DFT results

MACE-MPA-0 (machine-learned potential) gives monoclinic Zr2HfN (space group C2, #5) (+0.5% [100] uniaxial strain) a frequency of the lowest Γ-point optical mode (negative values denote imaginary frequencies) of 77.97 cm-1.
r²SCAN predicts that rhombohedral Mg6SeTe5 (space group R3, #146) (+3% biaxial strain parallel to (10-10)) has a frequency of the lowest Γ-point optical mode (negative values denote imaginary frequencies) of 44.57 cm-1.
PET-OMat-S (machine-learned potential) gives trigonal PbSn2Si (space group P3m1, #156) a frequency of the lowest Γ-point optical mode (negative values denote imaginary frequencies) of 22.85 cm-1.
PBEsol predicts that cubic NiCo3 (space group Pm-3m, #221) (at a pressure of 6 GPa) has a frequency of the lowest Γ-point optical mode (negative values denote imaginary frequencies) of 194.6 cm-1.
PBEsol gives orthorhombic BaLi2GeSe2S2 (space group Fmm2, #42) (fixed Li2PbGeSe2S2 cell) a frequency of the lowest Γ-point optical mode (negative values denote imaginary frequencies) of 67.13 cm-1.
PBEsol gives rhombohedral Al3Sc2Ge (space group R-3m, #166) a frequency of the lowest Γ-point optical mode (negative values denote imaginary frequencies) of 105.1 cm-1, a 300 K lattice-scattering resistivity in the basal plane of 17.21 μΩ cm, a phonon contribution to the c-axis resistivity at 300 K of 19.66 μΩ cm, an electron-phonon coupling strength λ of 0.151 and a conduction-electron mean free path at 300 K of 13.18 nm.
MACE-MPA-0 (machine-learned potential) predicts that tetragonal CuPdTi2 (space group P4/mmm, #123) (remark: doubtful: it relaxed to a cell whose proportions differ from the given one's by over 8%) has a frequency of the lowest Γ-point optical mode (negative values denote imaginary frequencies) of 118.2 cm-1.
r²SCAN gives Mg2Cd3Te5 (space group I-4m2) (+1.6% uniaxial strain along [100]) a frequency of the lowest Γ-point optical mode (negative values denote imaginary frequencies) of 30.65 cm-1, a mean electronic dielectric constant ε∞ of 6.325 and a n∞ (orientational average) of 2.515.
r²SCAN predicts that rhombohedral GaHgPdBa (space group R3m, #160) has a frequency of the lowest Γ-point optical mode (negative values denote imaginary frequencies) of 64.82 cm-1.
PBEsol predicts that rhombohedral PdBa2Se (space group R-3m, #166) has a frequency of the lowest Γ-point optical mode (negative values denote imaginary frequencies) of 67.48 cm-1.
r²SCAN gives tetragonal CuRb2F5 (space group P4/mmm, #123) (remark: not the ground state) a frequency of the lowest Γ-point optical mode (negative values denote imaginary frequencies) of 70.88 cm-1.
r²SCAN gives hcp elemental lead (initialized in the C2/m phase) a frequency of the lowest Γ-point optical mode (negative values denote imaginary frequencies) of 19.44 cm-1.